Calculations on V2TiN (space group P4/nmm, #129) with r²SCAN yield a dNN(V–N) of 1.97 Å, a dNN(Ti–N) of 2.06 Å and a NN V–V separation of 2.56 Å.
With r²SCAN, we obtain for Al5Rh6Mn (space group Cmmm, #65) a shear modulus of 116 GPa, a modulus of elasticity of 293 GPa, a ν of 0.27, a ρ_calc of 8.38 g/cc, a bulk modulus B of 209 GPa and a universal anisotropic index of 0.02.
With r2SCAN+rVV10, we obtain for ScY2LaTe4 (space group P2/m, #10) a dNN(Y–Te) of 3.02 Å, a dNN(Sc–Te) of 3.03 Å and a dNN(La–Te) of 3.15 Å.
With r²SCAN, we obtain for delafossite ScCuO2(11-20) (space group R-3m, #166) (terminated by ScCuO2 over ScCuO2, from the bulk band edges) an E_vac − E_VBM of 4.2 eV.